Calculated properties

According to r2SCAN+U, SrPaMo2O8 in No. 82 has a formation enthalpy of -2.75 eV per atom.

At the DFT (r2SCAN) level, MnRh2Cu in No. 123 shows a density of states at the Fermi energy of 1.06 per eV per atom.

At the DFT (r2SCAN) level, Na2UW2O10 in P-1 shows a U 6d PDOS per atom integrated over occupied states of 1.6, a centre of gravity of the occupied U 6d states with respect to the top of the valence band of -3.35 eV, a U 5f PDOS per atom integrated over occupied states of 2.5, a centre of gravity of the occupied U 5f states with respect to the top of the valence band of -1.77 eV, a W 5d PDOS per atom integrated over occupied states of 3.1 and a centre of gravity of the occupied W 5d states with respect to the top of the valence band of -4.03 eV.

At the DFT (r2SCAN) level, Y3CoGa3Ge2 in P-62m shows a density of states at the Fermi energy of 0.27 per eV per atom.